First-principles data

When Sr<sub>3</sub>W<sub>2</sub>O<sub>9</sub> [C2/c, monoclinic] is calculated with HSE, the volume is 13 Å^3/atom. When interstitial Ti in amorphous Ta2O5 is calculated with HSE (remark: this method failed its lab check; a learned potential made the glass), the SD of the (+4/+3) level above E<sub>V</sub> over sites is 0.48 eV, the SD of the (+3/+2) level above E<sub>V</sub> over sites is 0.15 eV, the SD of the (+2/+1) level above E<sub>V</sub> over sites is 0.20 eV, the SD of the (+1/0) level above E<sub>V</sub> over sites is 0.31 eV and the SD of the (+3/+1) level above E<sub>V</sub> over sites is 0.12 eV. When Fd-3m La2Zr2O7(110) on R3m Sb2TeSe2(0001) is calculated with r2SCAN+rVV10, the work of separation is 0.27 J/m2 and the closest atomic contact across the interface is 3.19 Å. When BaPt2Sn2 [P4/nmm] is calculated with r²SCAN, the width of the photon-energy range with hyperbolic dispersion is 0.00 eV and the average imaginary part of the interband relative permittivity (800–2500 nm) is 36. When Mg<sub>2</sub>Pd<sub>4</sub>InSb [R-3m, rhombohedral] is calculated with r²SCAN, the bare conduction-electron plasma energy E<sub>p</sub> is 6.37 eV, the smallest principal value of unscreened ħω_p is 5.98 eV, the lowest plasmon frequency is 14.12 eV, the −ε′/ε″ (633 nm) is 1.1, the solar absorptance of an opaque sample is 34 % and the visible light transmission (VLT) through a 10 nm film is 58 %. We ran GGA-PBEsol on Pb<sub>6</sub>ZnSe<sub>7</sub> [I4/mmm, tetragonal] and found that its calculated electronic band gap is 0.5 eV. When CaZn<sub>2</sub>As<sub>2</sub> [P-3m1, trigonal] is calculated with r2SCAN with spin–orbit coupling (remark: The undoped crystal's own electrons and holes change the coefficient by 10 μV/K or more up to 10¹⁸ per cm³ at 900 K, and the second set's often at heavier doping and lower temperature too. Those values hang on the gap, and on giving electrons and holes the same relaxation time. r2SCAN usually makes a gap too narrow. HSE06 gives these bands a gap of 1.18 eV), the σ<sub>a</sub>/τ (undoped, 600 K) is 0.0031 ×10¹⁸ per Ω m s, the σ<sub>a</sub>/τ (undoped, 900 K) is 0.082 ×10¹⁸ per Ω m s, the intrinsic electrical conductivity in the c direction divided by the relaxation time at 600 K is 0.00076 ×10¹⁸ per Ω m s and the intrinsic electrical conductivity in the c direction divided by the relaxation time at 900 K is 0.023 ×10¹⁸ per Ω m s. We ran r²SCAN on Ca<sub>2</sub>PdZn<sub>4</sub>Ga<sub>3</sub> [P-4m2, tetragonal] and found that its average net Bader charge per Ca atom is 1.41 e, its average net Bader charge per Pd atom is -0.78 e, its average net Bader charge per Zn atom is -0.19 e and its average net Bader charge per Ga atom is -0.44 e. We ran r²SCAN on Sc<sub>2</sub>MnGeC [P4/mmm, tetragonal] and found that its average net Bader charge per Sc atom is 1.61 e, its average net Bader charge per Mn atom is 0.61 e, its average net Bader charge per Ge atom is -1.75 e and its average net Bader charge per C atom is -2.09 e. When Li2InGaO4 [I-4] (at 6 GPa) is calculated with PET-OMat-S+D3(BJ) (machine-learned potential), the lowest zone-centre optic mode frequency (negative when imaginary) is 132.9 cm⁻¹. When MnCrVO4 [Imma] is calculated with r2SCAN+U, the mean Mn Bader volume is 11.8 Å^3, the mean Cr Bader volume is 7.8 Å^3, the mean V Bader volume is 7.9 Å^3 and the mean O Bader volume is 12.3 Å^3. We ran r²SCAN on Cu4In3Sn [Pmm2] and found that its density of states at the Fermi energy is 0.30 per eV per atom. When Cu<sub>2</sub>ScCrO<sub>4</sub> [P-3m1, trigonal] (at 300 K) is calculated with r2SCAN+U, the 50% quantile of the κ<sub>L</sub>-weighted phonon frequency distribution is 82 cm⁻¹ and the 90% quantile of the κ<sub>L</sub>-weighted phonon frequency distribution is 244 cm⁻¹. We ran r²SCAN on SrY<sub>2</sub>PdO<sub>6</sub> [P2<sub>1</sub>/c, monoclinic] and found that its 46 component of the elastic stiffness tensor in Voigt notation is -6.4 GPa. We ran r²SCAN on CsNaH<sub>2</sub> [P4/nmm, tetragonal] and found that its shear modulus of elasticity is 7.0 GPa, its elastic modulus (E) is 18.0 GPa, its transverse contraction ratio is 0.29, its density is 2.91 g/cm³, its K is 14.0 GPa and its A^U is 6.9. We ran r2SCAN+rVV10 on KAgBeBr<sub>4</sub> [P2<sub>1</sub>/m, monoclinic] and found that its energy above hull (E<sub>hull</sub>) is 21 meV per atom, its atomisation energy per atom is 3.17 eV/atom and its density is 4.19 g/cm³.